Simulation summary

r2SCAN predicts that ordered Ba0.25Sr0.75Zn2 (space group #156) has an Im ε_inter at ħω = 3 eV of 10 and an Im ε_inter at ħω = 5 eV of 4.4.
r2SCAN gives Sc4Rh3Ag (space group #123) an Im ε_inter at ħω = 0.5 eV of 63, an Im ε_inter at ħω = 0.75 eV of 49, an Im ε_inter at ħω = 1 eV of 33, an Im ε_inter at ħω = 1.25 eV of 23, an Im ε_inter at ħω = 1.5 eV of 16 and an Im ε_inter at ħω = 2 eV of 8.4.
r2SCAN gives V2Ni9Ga (space group #123) an Im ε_inter at ħω = 0.5 eV of 39, an Im ε_inter at ħω = 0.75 eV of 60, an Im ε_inter at ħω = 1 eV of 58, an Im ε_inter at ħω = 1.25 eV of 59, an Im ε_inter at ħω = 1.5 eV of 60 and an Im ε_inter at ħω = 2 eV of 39.
r2SCAN gives Y3RhPd2 (space group #123) an Im ε_inter at ħω = 0.5 eV of 45, an Im ε_inter at ħω = 0.75 eV of 16, an Im ε_inter at ħω = 1 eV of 17, an Im ε_inter at ħω = 1.25 eV of 15, an Im ε_inter at ħω = 1.5 eV of 13 and an Im ε_inter at ħω = 2 eV of 8.6.
r2SCAN predicts that filled skutterudite SmFe4P12 has an Im ε_inter at ħω = 0.5 eV of 16, an Im ε_inter at ħω = 0.75 eV of 5.0, an Im ε_inter at ħω = 1 eV of 3.8, an Im ε_inter at ħω = 1.25 eV of 1.5, an Im ε_inter at ħω = 1.5 eV of 3.0 and an Im ε_inter at ħω = 2 eV of 15.
r²SCAN+rVV10 predicts that SrBi5 (space group Cmmm) has an Im ε_inter at ħω = 3 eV of 11 and an Im ε_inter at ħω = 5 eV of 4.4.
r2SCAN predicts that ordered LaRh2Sn0.5Ge1.5 (space group #115) has an Im ε_inter at ħω = 3 eV of 11 and an Im ε_inter at ħω = 5 eV of 9.0.
r2SCAN predicts that Ni2AuAl2 (space group #127) has an Im ε_inter at ħω = 3 eV of 14 and an Im ε_inter at ħω = 5 eV of 9.2.
r2SCAN predicts that ScIr2Al2 (space group P4/mbm) has an Im ε_inter at ħω = 3 eV of 8.4 and an Im ε_inter at ħω = 5 eV of 9.0.
r²SCAN+rVV10 predicts that BaBiAs2 (space group #12) has an Im ε_inter at ħω = 0.5 eV of 5.2, an Im ε_inter at ħω = 0.75 eV of 7.2, an Im ε_inter at ħω = 1 eV of 8.4, an Im ε_inter at ħω = 1.25 eV of 12, an Im ε_inter at ħω = 1.5 eV of 14 and an Im ε_inter at ħω = 2 eV of 16.
r2SCAN predicts that ScRh5 (space group #65) has an Im ε_inter at ħω = 3 eV of 17 and an Im ε_inter at ħω = 5 eV of 7.9.
r2SCAN gives La2Cu4AgSn3 (space group #115) an Im ε_inter at ħω = 3 eV of 11 and an Im ε_inter at ħω = 5 eV of 7.6.